crystal  symmetry  case  method  remark  result
La3Al3Ge2  Cmcm  -  DFT (r2SCAN)  -  average QTAIM atomic volume of La 25.3 Å³; average QTAIM atomic volume of Al 20.0 Å³; average QTAIM atomic volume of Ge 32.3 Å³
Hf3P2Ru3Si  P-62m  -  DFT (r2SCAN)  -  bulk elastic modulus 230 GPa
AgF4Na  I4/mcm  (112)-oriented surface, F termination above 2 F  DFT (r2SCAN)  -  E_surf 0.34 J/m^2
AgAuScZn  F-43m  -  DFT (r2SCAN)  -  dNN(Ag–Zn) 2.82 Å; dNN(Sc–Ag) 2.82 Å; dNN(Sc–Au) 2.82 Å
ZrSn2S4Se2  C2/m  sheet, 1 layer  rVV10  -  cleaving energy 0.36 J/m^2
RbBiTi2O6  C2/c  -  DFT (r2SCAN)  -  E_hull 74 meV/atom; E_coh per atom 5.52 eV atom⁻¹; crystallographic density Dx 4.57 g/cm3; spin-orbit-corrected formation energy per atom -2.535 eV atom⁻¹
La7In  Fm-3m  -  DFT (r2SCAN)  -  stiffness matrix element C11 37.8 GPa; stiffness matrix element C12 24.5 GPa; stiffness matrix element C44 24.4 GPa
AuIn3Sb4  I-42m  -  PET-OMAD-S (machine-learned potential)  -  minimum optical phonon frequency ω_min at the Γ point (imaginary modes negative) 29.65 1/cm
cubic gallium antimonide (100)/cubic lanthanum phosphide (100) stack  -  -  r2SCAN+rVV10 with HSE06 band edges  -  valence band lineup (GaSb measured from LaP) 0.587 eV; conduction band lineup (GaSb measured from LaP) 1.13 eV
AlGa4Sb5  R3m  magnesium atom occupying an aluminum lattice site, in the growth limit that most favours this defect  r2SCAN+rVV10 with HSE06 band edges  -  defect formation energy at the valence band maximum (q = 0) 0.76 eV; defect formation energy at the valence band maximum (q = -1) 0.78 eV
AgCu2Se4Ta  P-42m  selenium vacancy  r2SCAN+rVV10 with HSE06 band edges  -  number of singly occupied orbitals in the +1 charge state 1; number of singly occupied orbitals in the 0 charge state 0.00; number of singly occupied orbitals in the -1 charge state 1
Cd4SSe2Te  P-4m2  at p = 6 GPa  hybrid DFT (HSE06)  -  minimum optical phonon frequency ω_min at the Γ point (imaginary modes negative) 18.83 1/cm
CaMg2Sb2  P-3m1  holes in the valence band  r2SCAN + spin-orbit coupling  The undoped crystal's own electrons and holes change the coefficient by 10 μV/K or more up to 10¹⁸ per cm³ at 900 K, and the second set's often at heavier doping and lower temperature too. Those values hang on the gap, and on giving electrons and holes the same relaxation time. r2SCAN usually makes a gap too narrow. HSE06 gives these bands a gap of 1.14 eV  thermopower at room temperature for a doping level of 1e+18 cm⁻³ 357 uV/K; thermopower at room temperature for a doping level of 1e+19 cm⁻³ 179 uV/K; thermopower at room temperature for a doping level of 1e+20 cm⁻³ 77 uV/K
GeNi2Pt  P4/mmm  -  DFT (r2SCAN)  -  absorption cross section per unit volume of a small sphere in water from 400 to 700 nm 13 μm²/μm³; absorption cross section per unit volume of a small sphere in water from 700 to 1350 nm 2.0 μm²/μm³
Ag2AlGaSe4  I-4  holes in the valence band  HSE06 + spin-orbit coupling  -  (S²σ/τ)_max at room temperature subject to abs(S) ≥ 100 μV/K 9.4 ×10¹⁰ W/(m K² s)
Cr2Li3Te6U  C2/m  -  r2SCAN+rVV10  -  density of states at the Fermi level 0.085 per eV per atom
C34H26Co2N8O10  P-1  -  r2SCAN+rVV10  -  E_hull 210 meV/atom; E_coh per atom 5.26 eV atom⁻¹; crystallographic density Dx 1.65 g/cm3
O6Se2V  P4cc  -  r2SCAN+U  -  log-log slope of magnetic moment versus volume 0.20; bulk modulus (K) 35.7 GPa
Ba12Ca3O36Ru8Sr  P-3m1  -  r2SCAN shifted to the HSE06 gap  -  calculated absorption threshold measured from the band-gap energy 0.10 eV; absorption threshold for vertical transitions at α = 10 μm⁻¹ 2.99 eV; linear absorption coefficient (direct transitions, 589 nm) 0.00 per μm; ideal solar conversion efficiency of a 0.5 micron thick PV cell without phonon-assisted absorption 7.3 %
Er2HfNa2S6  C2/m  -  DFT (r2SCAN)  -  hole mass along the b-axis 0.51 m_e; a-axis hole effective mass 0.61 m_e; effective mass of holes along c* 8.3 m_e
CdGeTe4Tl2  I-42m  -  r2SCAN+rVV10  -  calculated minimum direct band gap with spin-orbit coupling 0.43 eV
Cl6ErKSn  P312  -  r2SCAN+rVV10  -  electron effective mass m* 2.70 m_e
Nd3AgSiS7  P63  -  DFT (r2SCAN)  -  effective longitudinal optical phonon frequency 33 meV
F6RhZn  R-3  -  hybrid DFT (HSE06)  -  max. atomic spin moment ms 0.796 μB